Within DFT-r2SCAN, CaBe3O4 [P-62c, hexagonal] is found to have a cell volume V (Z = 2) of 156.0 Å³.
La2Cu2Te3Se [P2_1, monoclinic] was studied in r2SCAN+rVV10, where its cell volume V (16 atoms) equals 420.3 Å³.
Sn7Si2C [R3m] was studied in DFT-PBEsol, where its cell volume V (hexagonal axes, Z = 3) equals 842.5 Å³.
NiGeSe [P2_13, cubic] was studied in DFT-r2SCAN, where its cell volume V (12 atoms) equals 195.4 Å³.
Within PET-OMat-S (machine-learned potential), Ti3Sn [Pm-3m, cubic] is found to have a cell volume V of 71.90 Å³ and a number of atoms in the cell of 4.
Within SevenNet-l3i5 (machine-learned potential), FeNi3 [I4/mmm, tetragonal] is found to have a cell volume V (Z = 4) of 176.1 Å³.
Y3VO6 [R3, rhombohedral] was studied in CHGNet 0.3.0 (machine-learned potential), where its cell volume V (hexagonal axes) equals 412.7 Å³, its number of formula units Z equals 3 and its volume per atom equals 13.76 Å³.
Nb3WMo3 [Fmm2, orthorhombic] was studied in DFT-r2SCAN, where its cell volume V equals 464.8 Å³ and its number of atoms in the cell equals 28.